Computed values

formula; space group; case; method; remark; result
Ca5Si2N6; C2/m; silicon-on-nitrogen antisite (Si_{N}), 4i site at (0.39, 0, 0.58), under the growth conditions most favorable for the defect; r2SCAN with HSE06 band edges; -; "formation energy with Fermi level at valence band top (charge +3) 0.08 eV; formation energy with Fermi level at valence band top (charge 0) 2.56 eV; formation energy with Fermi level at valence band top (charge -1) 4.24 eV"
ZrTi2PdO; I4/mcm; -; r2SCAN meta-GGA; -; "shear modulus 63.4 GPa; Young's modulus 169 GPa; Poisson ratio 0.34; density 6.98 g/cm³; hydrostatic bulk modulus 172 GPa; universal anisotropy index 0.48"
U3HfSb5; P63/mcm; -; r2SCAN+rVV10; -; states at Fermi level with spin-orbit coupling 0.62 per eV per atom
Tb2Hf2O5S2; I4/mmm; -; r2SCAN shifted to the HSE06 gap; -; "refractive index at long wavelengths 2.18; electronic permittivity 4.77; refractive index at 589 nm 2.25; birefringence at long wavelengths 0.000; birefringence at 589 nm 0.006; Abbe number 25"
La2Be2O5; C2/c; 600 K; r2SCAN meta-GGA; -; "lattice thermal conductivity within one 100 nm grain (a) 1.8 W/(m K); lattice thermal conductivity within one 100 nm grain (b) 1.8 W/(m K); lattice thermal conductivity within one 100 nm grain (c) 1.9 W/(m K)"
MnCo3Al2Ga2; P4/mmm; P4/mmm site ordering, fraction of unlike pairs = 25%; PBEsol+DMFT; -; "largest lasting moment of a d shell in the paramagnet 2.300 μB; largest instantaneous moment of a d shell 2.819 μB"
NiAlPSe; R3m; -; TPSS; doubtful: it includes the strain energy of another functional's geometry; formation energy -0.30 eV per atom
RbAlSbH; P63mc; -; GGA-PBEsol; -; elastic Debye temperature 244.7 K
RuGaF6; R-3; -; GGA-PBEsol; -; bulk modulus 43 GPa
NbFe2Ni8; C2/m; -; r2SCAN meta-GGA; -; "log moment slope with log volume 1.03; hydrostatic bulk modulus 206 GPa"
1T-SnSeS; -; 119Sn Mössbauer spectrum; r2SCAN+rVV10; -; "isomer shift against CaSnO3 or SnO2 (Sn) 1.23 mm/s; quadrupole splitting (Sn) -0.06 mm/s; field gradient Vzz (Sn) 0.71 ×10²¹ V/m²; field gradient's asymmetry (Sn) 0.00"
CdPtSn2O6; Cmmm; at 1.5 GPa; GGA-PBEsol; -; volume 12.5 Å³ per atom
Al2Te2Se; Imm2; -; r2SCAN+rVV10; -; "density 4.33 g/cm³; energy above competing phases 22 meV/atom; cohesive energy 3.71 eV/atom"
RhZn2Al6; P-62m; -; r2SCAN meta-GGA; -; "plasma frequency 6.23 eV; rms Fermi velocity 8.47 ×10⁵ m/s; resistivity times mean free path 12.3 ×10⁻¹⁶ Ω m²; lowest plasma frequency 4.97 eV; highest plasma frequency 8.18 eV; resistivity times mean free path along best axis 7.74 ×10⁻¹⁶ Ω m²"
ZnMnIn2O6; R3; -; r2SCAN+U and HSE06; -; "largest shear thickness coupling k2 7.9 %; largest clamped film e31f 0.93 C/m²; largest harvesting figure 6.8 GPa"
NbB; Pnma; -; r2SCAN meta-GGA; -; states at the Fermi level 0.20 per eV per atom
TiTaC; C2/m; -; r2SCAN meta-GGA; -; "electrons per atom (filled shells, Ti 3d) 2.8; band centre from the Fermi level (filled shells, Ti 3d) -1.89 eV; electrons per atom (filled shells, Ta 5d) 3.8; band centre from the Fermi level (filled shells, Ta 5d) -2.57 eV; electrons per atom (filled shells, C 2p) 3.3; band centre from the Fermi level (filled shells, C 2p) -3.97 eV"
CdAsP; I212121; p-type conduction; r2SCAN + spin-orbit coupling; The undoped crystal's own electrons and holes change the coefficient by 10 μV/K or more up to 10¹⁸ per cm³ at 900 K, and the second set's often at heavier doping and lower temperature too. Those values hang on the gap, and on giving electrons and holes the same relaxation time. r2SCAN usually makes a gap too narrow. HSE06 gives these bands a gap of 1.16 eV; "highest power factor over relaxation time (300 K) 10 ×10¹⁰ W/(m K² s); highest power factor over relaxation time (600 K) 27 ×10¹⁰ W/(m K² s); highest power factor over relaxation time (900 K) 44 ×10¹⁰ W/(m K² s)"
ZrFe4B2; P42/mnm; -; r2SCAN meta-GGA; -; "unscreened plasma energy of free electrons 3.78 eV; least unscreened plasma energy over polarisations 3.64 eV; lowest plasmon 20.33 eV; plasmonic quality −ε1/ε2 at 633 nm 0.13; sunlight absorbed by an opaque piece 40 %; daylight through a 10 nm film 23 %"
SrPb2UO8; Cmmm; -; r2SCAN meta-GGA; -; "electron density of states mass 1.5 m_e; effective density of conduction states at 300 K 4.5e+19 per cm³; distance to the next conduction band 0.62 eV; hole mass 1.2 m_e; hole density of states mass 6.1 m_e; effective density of valence states at 300 K 3.8e+20 per cm³"
LiGe3SbTe5; R3m; -; r2SCAN+rVV10; -; "electrons per atom (filled shells, Ge 4s) 1.9; band centre from the valence band top (filled shells, Ge 4s) -7.37 eV; electrons per atom (filled shells, Ge 4p) 2.2; electrons per atom (filled shells, Sb 5s) 1.9; band centre from the valence band top (filled shells, Sb 5s) -8.82 eV; electrons per atom (filled shells, Sb 5p) 2.7"
LiCoC4O4; P-43m; at 6 GPa; HSE06+BSE; -; "energy of the lowest bright exciton 3.135 eV; refractive index at 589 nm with excitons 1.867"
LuSeF; Pnma; -; r2SCAN meta-GGA; -; formation energy -3.12 eV per atom
Hg3Te2IBr; C2/m; -; r2SCAN+rVV10; -; "electron mass (along b) 0.21 m_e; electron mass (along a) 0.58 m_e; electron mass (along c) 2.8 m_e"
Cs2RbPa2O7; I4/mmm; -; r2SCAN meta-GGA; -; "field gradient Vzz (Cs) 1.45 ×10²¹ V/m²; field gradient's asymmetry (Cs) 0.00; quadrupole coupling size (Cs) 0.120 MHz; highest NQR line (Cs) 0.026 MHz; field gradient Vzz (Rb) -0.31 ×10²¹ V/m²; field gradient's asymmetry (Rb) 0.00"
Pt6Cu5Al; Cmmm; -; HSE06 hybrid DFT; doubtful: it includes the strain energy of another functional's geometry; formation energy -0.43 eV per atom
V3Sn(111) surface; Pm-3n; outermost layer Sn, subsurface 3 V; r2SCAN meta-GGA; -; work function 4.24 eV
Ti4HfRu; P4/mmm; -; HSE06 hybrid DFT; -; "density of states within about 0.2 eV of the Fermi level 0.765 states/eV per atom; shear modulus (Hill average) 75.64 GPa; Young's modulus (Hill average) 192.0 GPa; elastic constant C11 283.6 GPa; elastic constant C12 58.99 GPa; elastic constant C13 97.48 GPa"
Te2O5; P21; -; r2SCAN meta-GGA; -; "Debye mean of the sound speeds 2.90 km/s; highest sound speed in any direction 6.45 km/s; lowest sound speed in any direction 1.80 km/s; acoustic impedance of a polycrystal 25.0 MRayl; least lattice thermal conductivity at 300 K by Cahill's model 0.88 W/(m K)"
NpI2Br2; P2/m; -; r2SCAN+rVV10; -; "quadrupole coupling size (Br) 97.6 MHz; highest NQR line (Br) 50.3 MHz"
TiTa3B4; Pmm2; -; r2SCAN meta-GGA; -; formation energy -0.91 eV per atom
MgPtAl5; P4/mmm; -; r2SCAN meta-GGA; -; "mean Bader charge (Mg) 1.57 e; mean Bader charge (Pt) -4.51 e; mean Bader charge (Al) 0.59 e"